Computed values

formula & space group & case & functional & remark & result \\
\hline
CoCaSrN$_2$ & C2/m, no. 12 & - & r²SCAN & - & K$_0$ 52 GPa \\
CuC5N2H5I & P-1 & (121) surface, ending in H over I, from the bulk band edges & HSE & - & conduction band minimum below the vacuum level 4.13 eV \\
CdNaCs$_2$F$_6$ & Fm-3m, no. 225 & - & GGA-PBEsol & - & softest optical mode frequency at q = 0 (negative if unstable) 67.60 cm^-1 \\
Ga$_3$AuCu$_4$Y$_2$ & P-4m2, no. 115 & - & r²SCAN & - & CIE 1976 lightness 83; a* value 4; CIE b* 26; C*$_{ab}$ 27 \\
Ni3Sn-type AlLa$_3$ & P6$_3$/mmc, no. 194 & (10-11) facet, outermost layer 2 La, subsurface La & r²SCAN & - & mean in-plane tensile surface stress 1.0 N/m \\
Zn$_3$Ba$_4$Si & Pmm2, no. 25 & - & r²SCAN & - & volume dependence of the magnetic moment, ∂ln m/∂ln V 3.52; bulk modulus 23.7 GPa \\
Ti$_2$WSi$_2$C$_5$ & R3m, no. 160 & - & GGA-PBEsol & - & enthalpy of formation 0.06 eV atom⁻¹ \\
AcBaCsCl$_6$ & P-31c, no. 163 & - & r2SCAN+rVV10 & - & EFG V$_{zz}$ (Cs) 4.14 ×10²¹ V/m²; asymmetry parameter of the electric field gradient at Cs 0.00; absolute value of the nuclear quadrupole coupling constant of cesium 0.344 MHz; highest NQR transition frequency for Cs 0.074 MHz; EFG V$_{zz}$ (Ba) 5.30 ×10²¹ V/m²; asymmetry parameter of the electric field gradient at Ba 0.00 \\
GaPdZr & P-6m2, no. 187 & - & r²SCAN & - & g(E$_F$) 0.63 per eV per atom \\
Au$_8$V & I4/mmm, no. 139 & - & r²SCAN & - & Fermi-level DOS including spin-orbit effects 0.53 per eV per atom \\
Ni$_3$Mn$_2$CrP$_6$O$_{24}$ & P1, no. 1 & - & r2SCAN+U & - & mean Bader atomic volume of nickel 8.1 Å^3; mean Bader atomic volume of manganese 9.2 Å^3; mean Bader atomic volume of chromium 6.9 Å^3; mean Bader atomic volume of phosphorus 2.9 Å^3; mean Bader atomic volume of oxygen 14.6 Å^3 \\
Nb2Se2S & P21/m & - & r²SCAN & - & V/N 19.9 Å3/atom \\
ZnY$_2$S$_4$ & Pnma, no. 62 & - & r²SCAN & - & Y a-axis RMS displacement at 298 K 0.096 Å; u$_{rms}$(Y) along b at 298 K 0.092 Å; square root of the c-axis mean-square displacement (MSD) of Y at 298 K 0.099 Å; Zn a-axis RMS displacement at 298 K 0.123 Å; u$_{rms}$(Zn) along b at 298 K 0.122 Å; square root of the c-axis mean-square displacement (MSD) of Zn at 298 K 0.088 Å \\
Al₂ErGe₂ & P3̄m1, no. 164 & - & r²SCAN & - & Er 5d projected DOS at the Fermi level (states/eV per Er atom) 0.59; Al 3p projected DOS at the Fermi level (states/eV per Al atom) 0.12; Ge 4s projected DOS at the Fermi level (states/eV per Ge atom) 0.036; Ge 4p projected DOS at the Fermi level (states/eV per Ge atom) 0.095 \\
Ga2AlTe3 & C2/m & - & r2SCAN+rVV10 & - & enthalpy of formation -0.43 eV atom⁻¹ \\
Sc$_2$O$_3$(110) (bixbyite structure) covered by CoAl(110) & - & - & r2SCAN+rVV10 & this method failed a lab check: a work of adhesion's change between two substrates & work of separation 1.23 J/m^2; min(W$_{sep}$, 2γ_metal) 1.23 J/m^2; Young's contact angle 123 deg \\
Ca2RhIn6 & P-3m1 & - & r²SCAN & - & reflectance at 450 nm 55 %; reflectance at 550 nm 57 %; reflectance at 633 nm 65 %; reflectance at 650 nm 68 % \\
ordered MgSnAs$_{0.5}$P$_{1.5}$ & C2, no. 5 & - & HSE & - & calculated band gap E$_g$ 1.92 eV \\
thortveitite-type In2Ge2O7 & C2/m & Rh substituting for In, 1 in 6 & r²SCAN & - & cell length a 6.648 Å; b-axis lattice constant 8.769 Å; cell length c 4.905 Å; ⟨d$_{NN}$⟩ (dopant site, 6-fold coordination) 2.051 Å; relative variation of the volume per atom -2.046 % \\
MgCa$_2$SrF$_8$ & P2/m, no. 10 & - & r²SCAN & - & rigidity modulus 33.9 GPa; Young modulus 89.5 GPa; transverse contraction ratio 0.32; density 3.58 g/cc; bulk modulus 82.9 GPa; universal anisotropy index A^U 1.0 \\
ordered Cd$_{0.25}$Zn$_{0.75}$Se & P-4m2, no. 115 & +1.5% biaxial strain in the (110) plane, other dimensions held & GGA-PBEsol & without LO-TO splitting & highest phonon wavenumber at q = 0 (without LO–TO splitting) 222 cm^-1 \\
amorphous Ge$_{0.15}$Te$_{0.35}$S$_{0.5}$ & - & - & r2SCAN+rVV10 & a learned potential made the glass; its conductivities tend to be high & Cahill-Pohl lower limit to the thermal conductivity at 300 K 0.29 W/m·K; high-T Cahill-Watson-Pohl minimum thermal conductivity 0.29 W/m·K; v$_L$ 2.40 km s⁻¹; transverse acoustic velocity 1.33 km s⁻¹ \\
Cu$_4$NiY & P-6m2, no. 187 & - & r²SCAN & - & EFG V$_{zz}$ (Y) 8.44 ×10²¹ V/m²; asymmetry parameter of the electric field gradient at Y 0.00; EFG V$_{zz}$ (Ni) -0.30 ×10²¹ V/m²; asymmetry parameter of the electric field gradient at Ni 0.00; absolute value of the nuclear quadrupole coupling constant of nickel 1.18 MHz; highest NQR transition frequency for Ni 0.589 MHz \\
Ir$_2$BaO$_5$ & C2/m, no. 12 & - & r²SCAN & the magnetic order is undecided & maximum on-site magnetic moment 0.53 μ_B; magnetisation μ$_{0M}$ 0.02 T; magnitude of the spin polarization at the Fermi level 1 %; energy advantage of parallel spin alignment over the best alternative arrangement -8 meV per magnetic atom \\
Al$_3$BNP$_3$ & Cm, no. 8 & - & HSE & - & softest optical mode frequency at q = 0 (negative if unstable) 116.2 cm^-1 \\
HfS$_2$(0001)/CaCrO$_4$(100) & - & - & r2SCAN+rVV10 & - & work of separation 0.286 J/m^2; shortest nearest-neighbor distance across the interface 2.95 Å; potential step due to the interface dipole -0.197 eV \\
ZnCu$_2$SiS$_3$Se & Ama2, no. 40 & - & SevenNet-0 (machine-learned potential) & - & V/N 19.2 Å3/atom \\
AgN₂HO₆ & C2/c, no. 15 & - & r2SCAN+rVV10 shifted to the HSE06 gap & - & optical absorption edge at 1 μm⁻¹ (direct transitions only) 4.62 eV; calculated absorption onset energy minus bandgap 0.10 eV; optical absorption edge at 10 μm⁻¹ (direct transitions only) 4.65 eV; 589 nm absorption coefficient due to k-conserving transitions 0.00 per μm; limiting efficiency of a 0.5-micrometre-thick solar cell based on the direct absorption spectrum 0.0 % \\
AlTlF$_4$ & P4/mmm, no. 123 & - & HSE & - & enthalpy of formation -3.12 eV atom⁻¹ \\
In$_2$Pb$_2$Si$_2$O$_9$ & Pna2$_1$, no. 33 & - & HSE & - & calculated band gap E$_g$ 4.54 eV \\
Cu$_2$SiSeS$_2$ & Imm2, no. 44 & - & r²SCAN & - & K$_0$ 82 GPa \\
Al$_5$InPSb$_5$ & P3m1, no. 156 & - & vdW-DF2 & without LO-TO splitting & highest phonon wavenumber at q = 0 (without LO–TO splitting) 386 cm^-1 \\